Calculated properties

formula, space group, case, functional, result
MgCoB4, Cmmm, -, DFT (LDA), rigidity modulus 163 GPa; modulus of elasticity in tension 394 GPa
Li2CdFeCl6, P1, -, r²SCAN+U, E above hull 28 meV/atom; density 3.17 g/cm3
In2SnI4, C2/m, at 2 GPa, r²SCANh+SOC, atomic volume 36.3 A^3/atom
Ge5Si11, Cm, -, DFT (r2SCAN), electron effective mass 0.33 m_0
BaMg5Bi4, P-3m1, "praseodymium incorporated on the barium sublattice, under the most favorable growth conditions for the defect", r²SCAN+rVV10 with HSE06 band edges, defect formation energy E^f for a mid-gap Fermi level -0.18 eV
ScHfN2, P4/mmm, -, DFT (r2SCAN), L* 90; colour parameter a* -10; b* 96; CIELAB chroma C* 96
CeMnCl6, C2/m, -, r²SCAN+U+rVV10 shifted to the HSE06 gap, RI (long-wavelength limit) 2.00; high-frequency dielectric constant 3.99; n at 589 nm 2.44; long-wavelength birefringence 0.185; Δn(589 nm) 0.897; energy at which direct absorption first reaches 1 per micrometre 2.09 eV
Cd(XeF2)(BF4)2, P21/c, -, r²SCAN+rVV10, principal component of the electric field gradient at the cadmium site 3.76 ×10²¹ V/m²; (Vxx − Vyy)/Vzz at the Cd site 0.54; principal component of the electric field gradient at the xenon site 249 ×10²¹ V/m²; (Vxx − Vyy)/Vzz at the Xe site 0.04; size of the Xe NMR quadrupolar coupling CQ 686 MHz; highest-frequency Xe NQR line 343 MHz
BaMn(PO4)2(11-2), C2/m, -, r²SCAN+U, valence band maximum below the vacuum level 7.51 eV
MgZnO2, R-3m, -, DFT (r2SCAN), density 5.31 g/cm3; energy above the convex hull of competing phases 50 meV/atom; cohesive energy 4.47 eV atom⁻¹
ScAsO4·H2O, P-1, -, DFT (r2SCAN), nearest-neighbour H–O distance 0.98 angstrom; nearest-neighbour As–O distance 1.66 angstrom; nearest-neighbour Sc–O distance 1.99 angstrom
Mg2P2Se6, R-3, iodine incorporated on the selenium sublattice, r²SCAN+rVV10 with HSE06 band edges, charge-state transition level (+/0) referenced to the VBM 1.55 eV; charge-state transition level (+/0) under the CBM 1.45 eV; charge-state transition level (0/-) referenced to the VBM 1.98 eV; charge-state transition level (0/-) under the CBM 1.02 eV
KCuCrSe3, P2_1/m, -, DFT (r2SCAN), copper site moment -0.09 μ_B; chromium site moment 2.85 μ_B
Sr3CrSn2O9, C2/m, -, r²SCAN+U shifted to the HSE06 gap, RI (long-wavelength limit) 2.03; high-frequency dielectric constant 4.11; n at 589 nm 2.10; long-wavelength birefringence 0.115; Δn(589 nm) 0.168; energy at which direct absorption first reaches 1 per micrometre 2.93 eV
NaMg3CdP3, Pmm2, -, hybrid DFT (HSE06), calculated minimum direct band gap 1.778 eV; hole eff. mass (directional harmonic avg.) 0.427 m_0
Ba3Bi, P21/m, -, r²SCAN+rVV10, C11 26.7 GPa; C12 2.0 GPa; C13 7.7 GPa; C22 36.5 GPa; C23 14.1 GPa; C33 24.1 GPa
Hf2W2C3Si, P6_3/mmc, -, vdW-DF-cx, density of states within about 0.4 eV of the Fermi energy 0.355 states/eV per atom
Na3CuFe3O8, R-3m, -, hybrid DFT (HSE06), calculated energy band gap 0.27 eV
Y2TiHf3Ir6, Immm, -, MACE-MPA-0 (machine-learned potential), Voigt–Reuss–Hill shear modulus 36.69 GPa; isotropic Young's modulus in the Voigt–Reuss–Hill (VRH) scheme 102.2 GPa; Voigt-Reuss-Hill Poisson ratio ν_VRH 0.392; polycrystalline longitudinal elastic wave velocity vl 3.755 km/s; polycrystalline transverse sound velocity 1.580 km/s; Debye temperature derived from elastic moduli 202.9 K
AcGaNpO6, P312, -, DFT (r2SCAN), μ_0M_s 0.087 T
MgGaAlSe2STe, P1, -, DFT (r2SCAN), electron effective mass 0.26 m_0
GaF2, C2/c, -, DFT (r2SCAN), centre of the most intense infrared absorption band 492 1/cm; maximum IR mode intensity 155 km/mol; total intensity of the IR-active modes 916 km/mol; highest LO frequency of the IR-active modes 581 1/cm
Ca2HfTiO6, Pc, -, hybrid DFT (HSE06), calculated smallest valence-to-conduction band separation at the same k-point 4.40 eV; calculated Eg (with SOC) 4.36 eV
V3Fe4, R-3, -, DFT (r2SCAN), mean Bader atomic volume of vanadium 10.6 Å^3; mean Bader atomic volume of iron 13.9 Å^3